DFT results

P63/mmc Ti2AlC(0001) on I4/m Hf5Te4(110) / r²SCAN+rVV10 / work of separation: 2.40 J/m² / shortest distance across: 2.64 Å / contact potential: 1.29 eV
Fe4N(111) on a Tl(0001) substrate / r²SCAN+rVV10 / work of separation: 2.02 J/m² / shortest distance across: 2.70 Å / contact potential: 1.06 eV
BiOCl(001) on a PbTi3O7(001) substrate / r²SCAN+rVV10 / work of separation: 0.315 J/m² / shortest distance across: 3.01 Å / interface dipole: 0.103 eV
Pd(001) in contact with ScPO4(100) / r²SCAN+rVV10 (remark: this method failed a lab check: a work of adhesion's change between two substrates) / work of separation: 0.83 J/m² / work of adhesion (at most twice the metal's surface energy): 0.83 J/m² / contact angle: 127 degrees